First-principles data

Al₃AuLa₄ [P4/mmm] by r2SCAN → interband ε_2 at 3 eV 9.5, interband ε_2 at 5 eV 5.5
Zr2TiN2 [C2/m] by r2SCAN → interband ε_2 at 0.5 eV 49, interband ε_2 at 0.75 eV 43, interband ε_2 at 1 eV 31, interband ε_2 at 1.25 eV 27, interband ε_2 at 1.5 eV 26, interband ε_2 at 2 eV 17
Dy₂InPd₂ [P4/mbm] by r2SCAN → interband ε_2 at 3 eV 11, interband ε_2 at 5 eV 5.7
Sc2SiAs [Cmcm] by r2SCAN → interband ε_2 at 0.5 eV 20, interband ε_2 at 0.75 eV 18, interband ε_2 at 1 eV 16, interband ε_2 at 1.25 eV 17, interband ε_2 at 1.5 eV 17, interband ε_2 at 2 eV 13
Cu₄Mg₃P₄ [Immm] by r2SCAN → interband ε_2 at 3 eV 15, interband ε_2 at 5 eV 10
Ni₄SnY [F4̄3m] by r2SCAN → interband ε_2 at 3 eV 13, interband ε_2 at 5 eV 9.6
In₃Nb₃Rh₂ [P6̄2m] by r2SCAN → interband ε_2 at 0.5 eV 53, interband ε_2 at 0.75 eV 64, interband ε_2 at 1 eV 60, interband ε_2 at 1.25 eV 45, interband ε_2 at 1.5 eV 36, interband ε_2 at 2 eV 23
Sr2IrSnN [P4/mmm] by r2SCAN → interband ε_2 at 0.5 eV 78, interband ε_2 at 0.75 eV 59, interband ε_2 at 1 eV 33, interband ε_2 at 1.25 eV 18, interband ε_2 at 1.5 eV 10, interband ε_2 at 2 eV 3.9
VZr [P4/nmm] by r2SCAN → interband ε_2 at 3 eV 18, interband ε_2 at 5 eV 7.9
CaGa₂Pd₄Y₂ [C2/m] by r2SCAN → interband ε_2 at 3 eV 6.8, interband ε_2 at 5 eV 7.0
HfMgPtRu [F4̄3m] by r2SCAN → interband ε_2 at 3 eV 12, interband ε_2 at 5 eV 12
IrMo₂V₅ [I4/mmm] by r2SCAN → interband ε_2 at 3 eV 29, interband ε_2 at 5 eV 10
GaIn₃ [Pmmn] by r2SCAN → interband ε_2 at 0.5 eV 153, interband ε_2 at 0.75 eV 118, interband ε_2 at 1 eV 87, interband ε_2 at 1.25 eV 60, interband ε_2 at 1.5 eV 42, interband ε_2 at 2 eV 21
Pd₄Sn₃ [I4/mmm] by r2SCAN → interband ε_2 at 0.5 eV 76, interband ε_2 at 0.75 eV 50, interband ε_2 at 1 eV 36, interband ε_2 at 1.25 eV 30, interband ε_2 at 1.5 eV 28, interband ε_2 at 2 eV 15
Mg5Ag4Ge [P4/mmm] by r2SCAN → interband ε_2 at 0.5 eV 77, interband ε_2 at 0.75 eV 34, interband ε_2 at 1 eV 44, interband ε_2 at 1.25 eV 35, interband ε_2 at 1.5 eV 16, interband ε_2 at 2 eV 18
Cu₉HfIn₂ [R3̄m] by r2SCAN → interband ε_2 at 0.5 eV 142, interband ε_2 at 0.75 eV 68, interband ε_2 at 1 eV 60, interband ε_2 at 1.25 eV 40, interband ε_2 at 1.5 eV 27, interband ε_2 at 2 eV 17
ErCu4Al8 [I4/mmm] by r2SCAN → interband ε_2 at 0.5 eV 79, interband ε_2 at 0.75 eV 77, interband ε_2 at 1 eV 55, interband ε_2 at 1.25 eV 51, interband ε_2 at 1.5 eV 41, interband ε_2 at 2 eV 34
La₂PPd₄Pt₂ [I4/mmm] by r2SCAN → interband ε_2 at 0.5 eV 21, interband ε_2 at 0.75 eV 49, interband ε_2 at 1 eV 32, interband ε_2 at 1.25 eV 22, interband ε_2 at 1.5 eV 18, interband ε_2 at 2 eV 12
InPd₄Pt₃ [C2/m] by r2SCAN → interband ε_2 at 0.5 eV 143, interband ε_2 at 0.75 eV 73, interband ε_2 at 1 eV 48, interband ε_2 at 1.25 eV 37, interband ε_2 at 1.5 eV 30, interband ε_2 at 2 eV 20
CuLa₂Pt₃Zn₄ [P4̄m2] by r2SCAN → interband ε_2 at 0.5 eV 86, interband ε_2 at 0.75 eV 64, interband ε_2 at 1 eV 38, interband ε_2 at 1.25 eV 24, interband ε_2 at 1.5 eV 21, interband ε_2 at 2 eV 11
Rh6Zn2B [Fm-3m] by r2SCAN → interband ε_2 at 0.5 eV 179, interband ε_2 at 0.75 eV 92, interband ε_2 at 1 eV 63, interband ε_2 at 1.25 eV 37, interband ε_2 at 1.5 eV 28, interband ε_2 at 2 eV 15
Cl₅Hg₂Pa [I4/mmm] by r²SCAN+rVV10 → interband ε_2 at 0.5 eV 1.7, interband ε_2 at 0.75 eV 0.25, interband ε_2 at 1 eV 0.08, interband ε_2 at 1.25 eV 0.05, interband ε_2 at 1.5 eV 0.09, interband ε_2 at 2 eV 0.08
FeMn [Pmmn] by r2SCAN → interband ε_2 at 3 eV 20, interband ε_2 at 5 eV 8.9
In4GaSn4 [P2/m] by r2SCAN → interband ε_2 at 3 eV 5.7, interband ε_2 at 5 eV 2.0